DFT results

HSE06+SOC run on Bi4BaO6Br2 in I4/mmm, no. 139, free carriers (electrons) finished: S at carrier concentration 1e+18 cm⁻³ and T = 600 K = -82 uV/K, S at carrier concentration 1e+19 cm⁻³ and T = 600 K = -93 uV/K, S at carrier concentration 1e+20 cm⁻³ and T = 600 K = -98 uV/K
r²SCAN+SOC run on CdZn3S4 in P-43m, electrons finished: S at carrier concentration 1e+18 cm⁻³ and T = 600 K = -372 uV/K, S at carrier concentration 1e+19 cm⁻³ and T = 600 K = -185 uV/K, S at carrier concentration 1e+20 cm⁻³ and T = 600 K = -59 uV/K
r²SCAN+SOC run on Al2SiS in I-42d, holes finished: S at carrier concentration 1e+18 cm⁻³ and T = 600 K = 750 uV/K, S at carrier concentration 1e+19 cm⁻³ and T = 600 K = 552 uV/K, S at carrier concentration 1e+20 cm⁻³ and T = 600 K = 358 uV/K, S at carrier concentration 1e+21 cm⁻³ and T = 600 K = 187 uV/K
r²SCAN+SOC run on MgZnTe2 in Pmn21, electrons finished: S at carrier concentration 1e+18 cm⁻³ and T = 600 K = -361 uV/K, S at carrier concentration 1e+19 cm⁻³ and T = 600 K = -181 uV/K, S at carrier concentration 1e+20 cm⁻³ and T = 600 K = -110 uV/K
HSE06 run on Tb2O2S in P-3m1, no. 164, free carriers (electrons) finished: S at carrier concentration 1e+18 cm⁻³ and T = 600 K = -586 uV/K, S at carrier concentration 1e+19 cm⁻³ and T = 600 K = -389 uV/K, S at carrier concentration 1e+20 cm⁻³ and T = 600 K = -202 uV/K, S at carrier concentration 1e+21 cm⁻³ and T = 600 K = -76 uV/K
HSE06+SOC run on Hf2Y2O5S2 in I4/mmm, no. 139, free carriers (electrons) finished: S at carrier concentration 1e+18 cm⁻³ and T = 600 K = -534 uV/K, S at carrier concentration 1e+19 cm⁻³ and T = 600 K = -336 uV/K, S at carrier concentration 1e+20 cm⁻³ and T = 600 K = -142 uV/K, S at carrier concentration 1e+21 cm⁻³ and T = 600 K = -54 uV/K
HSE06+SOC run on Ti2Y2O7 in C2/m, no. 12, free carriers (electrons) (remark: The electrons are so heavy that they may hop rather than move in bands, which the calculation assumes) finished: S at carrier concentration 1e+18 cm⁻³ and T = 600 K = -862 uV/K, S at carrier concentration 1e+19 cm⁻³ and T = 600 K = -663 uV/K, S at carrier concentration 1e+20 cm⁻³ and T = 600 K = -465 uV/K, S at carrier concentration 1e+21 cm⁻³ and T = 600 K = -266 uV/K
HSE06+SOC run on In2Ba2O5 in P4/mmm, no. 123, free carriers (electrons) finished: S at carrier concentration 1e+18 cm⁻³ and T = 600 K = -407 uV/K, S at carrier concentration 1e+19 cm⁻³ and T = 600 K = -217 uV/K, S at carrier concentration 1e+20 cm⁻³ and T = 600 K = -73 uV/K